r²SCAN predicts that Ta₈Al (space group I4/mmm, No. 139) has a total spin moment per formula unit of 0.00 μB.
r²SCAN gives CuAgP4 (space group P21) a total spin moment per formula unit of 0.00 μB.
r²SCAN gives KLiSi₂O₅ (space group P2₁, No. 4) a total spin moment per formula unit of 0.00 μB.
GGA-PBE gives Cs₃Lu₂Cl₉ (space group P3̄m1, No. 164) a total spin moment per formula unit of 0.00 μB.
r²SCAN predicts that TaCo₅Zn₄ (space group P4/mmm, No. 123) (remark: another spin order may be lower) has a total spin moment per formula unit of 6.35 μB.
GGA-PBEsol gives CuMnCl₄ (space group Cmmm, No. 65) (remark: another spin order may be lower) a total spin moment per formula unit of 4.00 μB.
r²SCAN predicts that LiCuBeGe (space group F-43m) has a total spin moment per formula unit of 0.00 μB.
LDA predicts that Fe₂Pt₆CuAg (space group Cm, No. 8) (remark: another spin order may be lower) has a total spin moment per formula unit of 7.60 μB.
r²SCAN gives VNbO4 (space group I-4m2) (remark: another spin order may be lower) a total spin moment per formula unit of 1.95 μB.
HSE gives Rb₂FeF₅ (space group P4/mmm, No. 123) a total spin moment per formula unit of 0.00 μB.
r2SCANh gives LuInO₃ (space group P6₃cm, No. 185) a total spin moment per formula unit of 0.00 μB.
r²SCAN predicts that AgZnGaTe₃ (space group Cm, No. 8) has a total spin moment per formula unit of 0.00 μB.
r2SCAN+rVV10 gives Ra₅O(O₂)F₆ (space group Cm, No. 8) a total spin moment per formula unit of 0.00 μB.
r²SCAN predicts that MgCdBe₂Te₄ (space group I4̄2m, No. 121) has a total spin moment per formula unit of 0.00 μB.
r2SCAN+rVV10 predicts that RbNaO (space group R-3m) has a total spin moment per formula unit of 0.00 μB.
r2SCAN+U predicts that CdNiF₅ (space group C2/c, No. 15) has a total spin moment per formula unit of 0.00 μB.
r²SCAN gives In12IrV3O28 (space group Cm) a total spin moment per formula unit of 0.00 μB.
r²SCAN predicts that ZrNb₂O₅ (space group P1̄, No. 2) (remark: the magnetic order is undecided) has a total spin moment per formula unit of 0.20 μB.
AM05 gives Cs₂MoBr₅I (space group I4mm, No. 107) (remark: another spin order may be lower) a total spin moment per formula unit of 2.00 μB.
r2SCAN+rVV10 predicts that CsAgZrSe₃ (space group Cmcm, No. 63) has a total spin moment per formula unit of 0.00 μB.
LDA predicts that TiVO4 (space group I-4m2) has a total spin moment per formula unit of 0.92 μB.
r2SCAN+rVV10 gives ScPdP (space group F4̄3m, No. 216) a total spin moment per formula unit of 0.00 μB.
LDA gives TaNb3Ir5Ga (space group P2/m) a total spin moment per formula unit of 0.00 μB.
r2SCAN+U gives Na₇Co₂O₆ (space group Cc, No. 9) a total spin moment per formula unit of 1.00 μB.
r2SCAN+rVV10 gives Rb₂CaPbBr₆ (space group C2/m, No. 12) a total spin moment per formula unit of 0.00 μB.
HSE gives SrCa4O5 (space group C2/m) a total spin moment per formula unit of 0.00 μB.
r2SCAN+rVV10 predicts that KPt₂S₃ (space group R3̄m, No. 166) has a total spin moment per formula unit of 0.00 μB.
r²SCAN predicts that Fe₅Co₄Al (space group R3̄m, No. 166) has a total spin moment per formula unit of 19.62 μB.
r²SCAN predicts that Sc₂TiIn (space group Cmcm, No. 63) has a total spin moment per formula unit of 0.00 μB.
GGA-PBEsol predicts that LaYFe₂O₆ (space group P4/mmm, No. 123) (remark: another spin order may be lower) has a total spin moment per formula unit of 5.74 μB.
AM05 gives GdPd₃ (space group Pm3̄m, No. 221) (remark: in its own antiferromagnetic order) a total spin moment per formula unit of 0.00 μB.
r²SCAN predicts that W₃O₅ (space group Cmcm, No. 63) (remark: the magnetic order is undecided) has a total spin moment per formula unit of 0.00 μB.